DFT results

At the r²SCAN level, Sr2Ca2P2O (I4/mmm) shows a calculated energy gap of 1.7 eV.

At the HSE level, LiS8 (Cm) (at 3 GPa) shows a calculated energy gap of 0.0 eV.

At the GGA-PBEsol level, a (100)-oriented orthorhombic GeO₂ surface (Pnma, orthorhombic) (9.7 Å slab) shows a calculated energy gap of 2.4 eV. As measured, bulk GeO2 (amorphous) has an optical gap of 5.63 eV.

According to sX-LDA, trigonal VWS₃Se (P3m1, trigonal) has a calculated energy gap of 0.0 eV.